First-principles data

We ran r2SCAN+SOC on Ga3SbN4 (P3m1) and found that its unit-cell volume is 103.3 Å³ and its number of atoms in the cell is 8. When YbAg2Si2 (Fmmm, #69) is calculated with DFT-PBEsol, the unit-cell volume (20 atoms) is 359.4 Å³. When kosmochlor (NaCrSi2O6) is calculated with optB88-vdW, the unit-cell volume is 425.6 Å³, the number of atoms in the cell is 40 and the volume per atom is 10.64 Å³. When NaNbO(SeO3)2 (Cmc2_1, #36) is calculated with r2SCAN+rVV10, the unit-cell volume is 603.2 Å³ and the number of atoms in the cell is 44. We ran PBEsol+D3 on rocksalt InSe and found that its unit-cell volume is 191.2 Å³ and its number of formula units Z is 4. We ran revPBE on TlBiSe2 (R-3m) and found that its unit-cell volume (hexagonal axes) is 383.3 Å³ and its number of atoms in the cell is 12. When paraelectric LiTaO3 is calculated with DFT-PBE, the unit-cell volume (hexagonal axes) is 326.4 Å³, the number of atoms in the cell is 30 and the volume per atom is 10.88 Å³. We ran BEEF-vdW on Ir2PtNi (I-4m2) and found that its unit-cell volume (Z = 2) is 112.7 Å³. We ran LAK on HfPd2Zn (P6_3/mmc, #194) and found that its unit-cell volume (Z = 2) is 140.5 Å³. We ran DFT-PBEsol on Pd6Cu2Ge (C2/m, #12) and found that its unit-cell volume is 249.4 Å³ and its number of formula units Z is 2. When Ca4BiTe2Br (I4/mmm) is calculated with PET-OMAD-S (machine-learned potential), the unit-cell volume is 496.3 Å³ and the number of atoms in the cell is 16. When MgCdHg2Te4 (Cm) is calculated with DFT-PBEsol, the unit-cell volume (16 atoms) is 545.9 Å³. When MnCuZn6 (P4/mmm, #123) is calculated with DFT (r2SCAN), the unit-cell volume is 108.1 Å³ and the number of formula units Z is 1. When GeSb2S4 (R3m, #160) is calculated with DFT (LDA), the unit-cell volume (hexagonal axes, 21 atoms) is 459.8 Å³ and the volume per atom is 21.90 Å³. We ran MS-PBEl on Rb2SeO2F4 (I4/mmm, #139) and found that its unit-cell volume is 350.8 Å³ and its number of formula units Z is 2. When SiGe (C2/c, #15) is calculated with MS-PBEl, the unit-cell volume is 344.0 Å³ and the number of formula units Z is 8. When HfNb2Cr2N5 (Imm2, #44) is calculated with MACE-MPA-0 (machine-learned potential), the unit-cell volume (20 atoms) is 209.4 Å³. We ran DFT (r2SCAN) on Ni2Cu2Be3Si (Pn-3m, #224) and found that its unit-cell volume is 155.8 Å³ and its number of atoms in the cell is 16. We ran HSEsol on In3AsTe3 (Cm, #8) and found that its unit-cell volume is 459.1 Å³ and its number of formula units Z is 2. We ran r2SCAN+D3(BJ) on C12H24N2Te2 (P-1, #2) and found that its unit-cell volume is 395.3 Å³ and its number of formula units Z is 1. We ran r2SCAN+D3(BJ)-ATM on palmierite-type Ba3Nb2O8 and found that its unit-cell volume (hexagonal axes, 39 atoms) is 673.0 Å³. When V4WCr3 (Pmmm, #47) is calculated with DFT (r2SCAN), the unit-cell volume is 105.2 Å³ and the number of formula units Z is 1. When Mg2PbSnTe4 (P2/m, #10) is calculated with DFT-PBEsol, the unit-cell volume is 233.2 Å³, the number of atoms in the cell is 8 and the volume per atom is 29.15 Å³. We ran MACE-MPA-0 (machine-learned potential) on Rb2MnCl4 (I4/mmm, #139) and found that its unit-cell volume (14 atoms) is 426.8 Å³. When α-TiPd is calculated with DFT-PBE, the unit-cell volume is 62.95 Å³, the number of formula units Z is 2 and the volume per atom is 15.74 Å³. When SiGe7 (Amm2, #38) is calculated with GFN1-xTB (tight binding), the unit-cell volume is 384.7 Å³ and the number of formula units Z is 2. When BaO (P4_2/mnm, #136) is calculated with PET-OMAD-S (machine-learned potential), the unit-cell volume (Z = 4) is 214.2 Å³. We ran r2SCAN+U on CuCrF6 (R32, #155) and found that its unit-cell volume (hexagonal axes, 48 atoms) is 536.6 Å³. We ran r2SCAN+rVV10 on InSn3Bi (P2_1/m, #11) and found that its unit-cell volume is 288.1 Å³, its number of atoms in the cell is 10 and its volume per atom is 28.81 Å³. When CoPd2Ni5 (Immm) is calculated with DFT-PBEsol, the unit-cell volume (Z = 2) is 187.1 Å³ and the volume per atom is 11.69 Å³. When LiNiAs (R-3m, #166) is calculated with DFT (r2SCAN), the unit-cell volume (hexagonal axes) is 265.1 Å³ and the number of formula units Z is 6. We ran HSEsol on GePbSi2C3Sn (Cm, #8) and found that its unit-cell volume (16 atoms) is 246.3 Å³.